Computed values

r2SCAN run on tetragonal Co4Si (I4/m) finished: reflectance (450 nm) = 58 %, reflectance (550 nm) = 61 %, reflectance (633 nm) = 62 %, reflectance (650 nm) = 62 %
r2SCAN run on cubic ScPdCuAu (F-43m) finished: states at the Fermi level = 0.47 per eV per atom